tetragonal Fe3Ni2 (No. 123) was studied in r2SCAN+rVV10, where its net magnetic moment per formula unit equals 9.71 μB.

orthorhombic FrAg4Cl7 (No. 71) was studied in r2SCAN+rVV10, where its net moment equals 0.83 μB/formula unit.

Within r2SCAN+rVV10, NaAlAs4 (Pnma) is found to have a total magnetic moment per formula unit of 0.00 μB.

CdCl2-type cobalt(II) chloride was studied in LDA (remark: in its own antiferromagnetic order), where its total magnetic moment per formula unit equals 0.00 μB.

rhombohedral CaCo3SiGe3O12 (No. 148) was studied in PBE0 (remark: another spin order may be lower), where its magnetic moment equals 9.0 μB per formula unit.

Within GGA-PBE, rhombohedral RuCo (No. 166) (remark: not the ground state) is found to have a net magnetic moment of 1.12 μB per formula unit.

Ta2CrC3 (Immm) was studied in GGA-PBEsol (remark: another spin order may be lower), where its net moment equals 2.05 μB per formula unit.

monoclinic Rb2HfSe3 (No. 15) was studied in r2SCAN+rVV10, where its net moment per formula unit equals 0.00 μB.